Calculated properties

hexagonal Hf₄InC₂Se in P6̄m2 by DFT-r2SCAN => hull distance 4 meV/atom, energy of cohesion 6.76 eV per atom, total density of states (TDOS) at E_F 0.16 per eV per atom, Sommerfeld parameter γ from the bare DOS at E_F 2.96 mJ/(mol K²), density ρ 11.56 g/cm³, ΔE_f with SOC -1.059 eV per atom
cubic Ce₃Pd₂₀Ge₆ in Fm3̄m by DFT-r2SCAN => hull distance 0.0 meV/atom, energy of cohesion 4.70 eV per atom, total density of states (TDOS) at E_F 0.49 per eV per atom, Sommerfeld parameter γ from the bare DOS at E_F 33.9 mJ/(mol K²), density ρ 10.17 g/cm³
monoclinic FePdP₆ in C2/m by DFT-r2SCAN => hull distance 24 meV/atom, energy of cohesion 4.02 eV per atom, total density of states (TDOS) at E_F 0.04 per eV per atom, Sommerfeld parameter γ from the bare DOS at E_F 0.88 mJ/(mol K²), density ρ 4.68 g/cm³
rhombohedral Y₈Ge₃PTe₄ in R3̄m by r2SCAN+rVV10 => hull distance 0.0 meV/atom, energy of cohesion 5.32 eV per atom, total density of states (TDOS) at E_F 0.17 per eV per atom, Sommerfeld parameter γ from the bare DOS at E_F 6.4 mJ/(mol K²), density ρ 5.66 g/cm³, ΔE_f with SOC -1.535 eV per atom